HSE06 + SOC gives hole-type charge carriers in barium scandium sulfide (Ba₃Sc₂S₆) (No. 139) a highest power factor normalised by the relaxation time at 300 K of 4.8 ×10¹⁰ W/(m K² s), a highest power factor normalised by the relaxation time at 600 K of 11 ×10¹⁰ W/(m K² s) and a highest power factor normalised by the relaxation time at 900 K of 20 ×10¹⁰ W/(m K² s).
SevenNet-0 (machine-learned potential) predicts that Pb6Cd4Se4TeS5 (Pm) (-4.5% uniaxial strain along [100]) has an E_strain of 6.423 meV per atom and a uniaxial stress (tension positive) of -1.609 GPa.